Formula, Symmetry, Theory, Result
MoCu2Al, Cmmm, HSE06, V/N 13.2 Å^3/atom
post-aragonite SrCO3, Pmmn, r2SCAN, average Bader volume of Sr 16.3 Å3; average Bader volume of C 2.9 Å3; average Bader volume of O 13.0 Å3